With r²SCAN, we obtain for SrPd2F8 in C2/m a modulus of rigidity of 13.7 GPa, a Young's modulus of elasticity of 36.6 GPa, a Poisson's coefficient ν of 0.33, a mass per unit volume of 4.53 g cm⁻³, a K of 22.8 GPa and an elastic anisotropy (universal index) of 14.

Calculations on InSrI$_{3}$ in Cmcm, no. 63 with r²SCAN+rVV10 yield an average atomic basin volume of strontium from Bader analysis of 20.3 Å^3, an average atomic basin volume of indium from Bader analysis of 32.4 Å^3 and an average atomic basin volume of iodine from Bader analysis of 52.2 Å^3.

With r²SCAN, we obtain for Fe$_{4}$HfGe$_{6}$ in I$\bar{4}$2m, no. 121 a distance between the nearest iron and germanium atoms of 2.27 Å and a distance between the nearest hafnium and iron atoms of 2.89 Å.

With r²SCAN, we obtain for Mg$_{2}$CuBaSe$_{4}$ in Cmcm, no. 63 a compression modulus of 53 GPa.